Computed values

Q: What does DFT-r2SCAN give for CaPdAl6 (space group P4/mmm)?
A: The unit cell volume (8 atoms) is 154.4 Å³ and the volume per atom is 19.29 Å³.